DFT results

1. rock-salt ZnO (Fm-3m), -1% uniaxial strain along [001]: PET-OMat-S (machine-learned potential) lowest optical phonon at the zone centre (negative if imaginary) 196.0 cm⁻¹
2. tantalum monoarsenide (I4$_{1}$md): DFT-r2SCAN lowest optical phonon at the zone centre (negative if imaginary) 124.8 cm⁻¹
3. Ti2Ir (I4/mcm): PET-MAD-S 1.6 (machine-learned potential) lowest optical phonon at the zone centre (negative if imaginary) 66.43 cm⁻¹
4. Ti$_{6}$Al$_{3}$C$_{2}$N (Cm), +2.4% biaxial strain in the (010) plane, other dimensions held: MACE-MPA-0 (machine-learned potential) lowest optical phonon at the zone centre (negative if imaginary) 139.5 cm⁻¹
5. Rb$_{2}$NaGaI$_{4}$ (P2/m): DFT-r2SCAN lowest optical phonon at the zone centre (negative if imaginary) 25.85 cm⁻¹, mean electronic relative permittivity 3.451, long-wavelength refractive index (mean over directions) 1.858
6. Pd$_{7}$Sb (Fm-3m): GFN1-xTB (tight binding) lowest optical phonon at the zone centre (negative if imaginary) 71.02 cm⁻¹
7. AlN (P63/mmc): DFT-PBEsol lowest optical phonon at the zone centre (negative if imaginary) 198.3 cm⁻¹, mean lattice thermal conductivity at 300 K 52.40 W/(m K), lattice thermal conductivity across the c axis at 300 K 39.35 W/(m K), lattice thermal conductivity along the c axis at 300 K 78.50 W/(m K), mean lattice thermal conductivity at 300 K with a single isotope of each element 52.43 W/(m K); vs lab value: AlN (P63mc): thermal conductivity 170 W/(m K) (packaging ceramic), thermal conductivity 180 W/(m K) (substrate ceramic), thermal conductivity 285 W/(m K) (300 K)
8. La$_{2}$Ru$_{4}$ZnGe$_{3}$ (P-4m2): MACE-MPA-0 (machine-learned potential) lowest optical phonon at the zone centre (negative if imaginary) -28.34 cm⁻¹
9. MgMo$_{2}$O$_{4}$ (Fd-3m), at 6 GPa: DFT-PBEsol lowest optical phonon at the zone centre (negative if imaginary) -491.9 cm⁻¹
10. Mg$_{4}$ZnS$_{2}$Se$_{3}$ (Imm2), -0.75% biaxial strain in the (001) plane: DFT-PBEsol lowest optical phonon at the zone centre (negative if imaginary) 46.63 cm⁻¹, mean electronic relative permittivity 4.922, long-wavelength refractive index (mean over directions) 2.219
11. BAl2N2As (P3m1): DFT-PBEsol lowest optical phonon at the zone centre (negative if imaginary) 69.24 cm⁻¹
12. In4NP3 (R3m), +3% biaxial strain in the (0001) plane, other dimensions held: PET-OMAD-S (machine-learned potential) lowest optical phonon at the zone centre (negative if imaginary) 43.44 cm⁻¹
13. MgPd$_{2}$Zn$_{3}$ (P6/mmm): DFT-r2SCAN lowest optical phonon at the zone centre (negative if imaginary) 40.32 cm⁻¹
14. Ir$_{2}$PdGa$_{3}$ (P4/mmm), +4.5% shear strain between [100] and [001]: DFT-r2SCAN lowest optical phonon at the zone centre (negative if imaginary) 35.88 cm⁻¹
15. LaEuPo$_{2}$ (P4/mmm): DFT-r2SCAN lowest optical phonon at the zone centre (negative if imaginary) 38.89 cm⁻¹
16. Ba4Te3O (Pm-3m): DFT-HSE06 lowest optical phonon at the zone centre (negative if imaginary) -164.2 cm⁻¹
17. WMoS6 (P3m1): PET-OMAD-S (machine-learned potential) lowest optical phonon at the zone centre (negative if imaginary) -73.50 cm⁻¹
18. PbCdSn$_{2}$Se$_{4}$ (P2/m), +0.8% biaxial strain in the (001) plane: BEEF-vdW lowest optical phonon at the zone centre (negative if imaginary) -31.91 cm⁻¹
19. RuCoPbO$_{6}$ (P312), at 8 GPa: PET-OMat-S (machine-learned potential) lowest optical phonon at the zone centre (negative if imaginary) 84.31 cm⁻¹
20. Mg$_{6}$La$_{4}$LiAg (Fmm2): DFT-PBEsol lowest optical phonon at the zone centre (negative if imaginary) 41.37 cm⁻¹
21. LiMgLaPd$_{2}$ (I-4m2), +1.6% uniaxial strain along [100]: PET-OMAD-S (machine-learned potential) lowest optical phonon at the zone centre (negative if imaginary) 74.44 cm⁻¹
22. Pb$_{3}$Sn$_{2}$Se$_{2}$Te$_{3}$ (C2/m): DFT-r2SCAN lowest optical phonon at the zone centre (negative if imaginary) -30.08 cm⁻¹
23. BaRh (P6$_{3}$/mmc): MACE-MPA-0 (machine-learned potential) lowest optical phonon at the zone centre (negative if imaginary) -40.65 cm⁻¹
24. silver aluminum diselenide (P4$_{2}$/m): vdW-DF3-opt1 lowest optical phonon at the zone centre (negative if imaginary) 33.30 cm⁻¹